DFT results

Compound  Symmetry  Theory  Remark  Result
TcH2Br6  C2/c, #15  HSE06  -  computed lowest direct bandgap 2.41 eV
K3NdTb2S6  C2/m  HSE06  4f levels left out  computed lowest direct bandgap 3.54 eV
BiSr4AsO  I4mm, #107  HSE06  -  computed lowest direct bandgap 1.72 eV; computed band gap with SOC 1.22 eV; computed lowest direct bandgap including spin-orbit interaction 1.26 eV
Al2Hg3Se6  R3, #146  HSE06  -  computed lowest direct bandgap 1.44 eV; computed band gap with SOC 1.31 eV
InScPbBr6  P312, #149  HSE06  -  computed lowest direct bandgap 3.37 eV; computed band gap with SOC 3.03 eV; computed lowest direct bandgap including spin-orbit interaction 3.15 eV
AlSeO4F  C2/c, #15  HSE06  -  computed lowest direct bandgap 5.79 eV; computed band gap with SOC 5.79 eV
SrScO4B  Pnma, #62  HSE06  -  computed lowest direct bandgap 5.93 eV; mass density 3.93 g/cm³; energy above the lowest-energy combination of other phases 24 meV/atom
BiLaO3  C2/c, #15  HSE06  -  computed lowest direct bandgap 4.31 eV; computed band gap with SOC 4.18 eV; computed lowest direct bandgap including spin-orbit interaction 4.18 eV
C9H6IN  P21/c, #14  HSE06  -  computed lowest direct bandgap 3.19 eV; computed band gap with SOC 3.15 eV; computed lowest direct bandgap including spin-orbit interaction 3.15 eV
VNaKSe3  C2/c, #15  HSE06  -  computed lowest direct bandgap 1.43 eV
Tl2Ge2O7  P21/c, #14  HSEsol  -  computed lowest direct bandgap 2.54 eV; computed band gap with SOC 2.16 eV; mass density 7.54 g/cm³; energy above the lowest-energy combination of other phases 30 meV/atom
ordered Ba0.75Ca0.25O  Amm2, #38  HSE06  -  computed lowest direct bandgap 3.75 eV